DFT results

Formula & Space group & System & Method & MLIP migration barrier of interstitial Cu along the lowest-energy path [eV] \\
\hline
Mn3Al2Si3O12 & Ia-3d & ion: Cu, by: interstitial, directions: 1 & a learned potential (on structures that it relaxed and DFT didn't) & 1.00 \\